{"formula": "Sr8Ga2Ge", "sg": "C2/m", "xc": "DFT-r2SCAN", "cell volume V (22 atoms) [Å³]": 833.4}
{"formula": "cristobalite-type boron phosphate", "sg": "I-4", "xc": "MACE-MPA-0+D3(BJ) (machine-learned potential)", "cell volume V (12 atoms) [Å³]": 127.2}
{"formula": "Ir3AlGe3", "sg": "P41212", "xc": "DFT-r2SCAN", "cell volume V (Z = 4) [Å³]": 452.2}
{"formula": "Fe4PtPd", "sg": "F-43m", "xc": "MACE-MPA-0 (machine-learned potential)", "cell volume V [Å³]": 314.6, "number of atoms in the cell": 24}
{"formula": "Ca2CuSnN", "sg": "P4/mmm", "xc": "DFT-r2SCAN", "cell volume V [Å³]": 99.54, "number of formula units Z": 1}
{"formula": "BaIrO3", "sg": "Pm-3m", "xc": "RPBE", "cell volume V (Z = 1) [Å³]": 69.14, "volume per atom [Å³]": 13.83}
{"formula": "CaZnGe", "sg": "P4/nmm", "xc": "r²SCAN-L", "cell volume V (6 atoms) [Å³]": 125.3}
{"formula": "Ge2Si7C3", "sg": "Cm", "xc": "PET-OMat-S (machine-learned potential)", "cell volume V (Z = 2) [Å³]": 367.3}
{"formula": "ZrTaSi2", "sg": "Pmc21", "xc": "DFT-PBEsol", "cell volume V [Å³]": 128.2, "number of atoms in the cell": 8}
{"formula": "MgScGaS4", "sg": "Imma", "xc": "DFT-r2SCAN", "cell volume V [Å³]": 563.9, "number of formula units Z": 4, "volume per atom [Å³]": 20.14}
{"formula": "Sr3Ag4Si2", "sg": "C2/m", "xc": "DFT-r2SCAN", "cell volume V (18 atoms) [Å³]": 464.6, "volume per atom [Å³]": 25.81}
{"formula": "CH6F6N3As", "sg": "R-3m", "xc": "r²SCAN+D3(BJ)", "cell volume V (hexagonal axes, 102 atoms) [Å³]": 960.0}